Computed values

Task: estimate the HSE06 hybrid DFT result for La3YAu4Ge4 (C2/m).
Answer: ΔHf -0.94 eV/atom